- MnZnTe2 (#115): r2SCAN+rVV10 m_e* in the ab plane 0.92 mₑ, electron mass parallel to the c-axis 0.45 mₑ
- Ni3VMg2Sb3 (#9): DFT (r2SCAN) conduction-band effective mass at 2° from [101] 2.3 mₑ, effective mass of electrons along the crystallographic b axis 2.5 mₑ, conduction-band effective mass at 2° from [10−1] 2.6 mₑ
- AuAg2PSe4 (#82): r2SCAN+rVV10 m_e* in the ab plane 0.057 mₑ, electron mass parallel to the c-axis 0.092 mₑ
- PuMn3Li2S6 (#12): DFT (r2SCAN) conduction-band effective mass at 8° from [101] 2.9 mₑ, conduction-band effective mass at 9° from [10−1] 5.5 mₑ, effective mass of electrons along the crystallographic b axis 17 mₑ
- NpNa4S5 (#87): DFT (r2SCAN) m_e* in the ab plane 12 mₑ, electron mass parallel to the c-axis 1.4 mₑ
- C2H4CdN8O2 (P-1): r2SCAN+rVV10 electron effective mass m_e* (3° off the b-axis) 2.7 mₑ, conduction-band effective mass at 16° from [1−11] 20 mₑ
- Ni3Nb2S8 (#55): DFT (r2SCAN) electron mass parallel to the c-axis 0.28 mₑ, effective mass of electrons along the crystallographic b axis 5.8 mₑ, effective mass of electrons along the crystallographic a axis 9.0 mₑ
- rhombohedral yttrium oxychloride: r2SCAN+rVV10 m_e* in the ab plane 0.86 mₑ
- YbTaO4 (C2/c): DFT (r2SCAN) effective electron mass at 4° to the c direction 20 mₑ
- CdBrCl2 (#2): r2SCAN+rVV10 electron effective mass m_e* (6° off the b-axis) 0.56 mₑ, effective mass m_n* for electrons 8° away from the a axis 3.9 mₑ, electron effective mass m_e* at 7° from the (001) normal 5.8 mₑ
- C32H26O8 (#2): r2SCAN+rVV10 effective mass of electrons along the crystallographic a axis 1.2 mₑ
- Mn2TlCl5 (#63): r2SCAN+U+rVV10 effective mass of electrons along the crystallographic a axis 2.8 mₑ, effective mass of electrons along the crystallographic b axis 4.9 mₑ, electron mass parallel to the c-axis 8.2 mₑ